compound & symmetry & case & method & remark & result \\
\hline
TiTa7 & #123 & [001] axis strained uniaxially by -1% & EAM (force field) & - & total energy per atom referenced to zero strain 0.673 meV atom⁻¹; axial stress under uniaxial loading (tensile positive) -1.173 GPa \\
Fr2CuAgO4 & Amm2 & +3% uniaxial strain along [100], other dimensions held & r2SCAN & - & total energy per atom referenced to zero strain 8.972 meV atom⁻¹; axial stress under uniaxial loading (tensile positive) 3.863 GPa \\
Sr2TaNbF14 & #6 & biaxially strained by +1.5% in the (001) plane & PET-OMAD-S+D3(BJ) (machine-learned potential) & - & total energy per atom referenced to zero strain 1.745 meV atom⁻¹; avg. in-plane stress (+ = tension) 1.406 GPa \\
La2PtAs2 & P63/mmc & +1.5% biaxial strain in the (0001) plane & PET-OMAD-S (machine-learned potential) & - & total energy per atom referenced to zero strain 4.482 meV atom⁻¹; avg. in-plane stress (+ = tension) 2.017 GPa \\
CsCl-type iron monosilicide & - & biaxially strained by +1% in the (111) plane & r2SCAN & - & total energy per atom referenced to zero strain 2.473 meV atom⁻¹; avg. in-plane stress (+ = tension) 3.858 GPa \\
Ti2FeIr2PdZnGa & #24 & uniaxial ε_[100] = +2.4%, ε⊥ = 0 & SevenNet-l3i5 (machine-learned potential) & doubtful: it relaxed to a cell whose proportions differ from the given one's by over 8% & total energy per atom referenced to zero strain 5.381 meV atom⁻¹; axial stress under uniaxial loading (tensile positive) 4.838 GPa \\
Mg2AgF5 & #63 & biaxially strained by +1% in the (001) plane & r²SCAN+D4 & - & total energy per atom referenced to zero strain 1.028 meV atom⁻¹; avg. in-plane stress (+ = tension) 1.339 GPa \\
GeSi2 & #119 & [001] axis strained uniaxially by -2.4% & r2SCAN & - & total energy per atom referenced to zero strain 4.717 meV atom⁻¹; axial stress under uniaxial loading (tensile positive) -2.906 GPa \\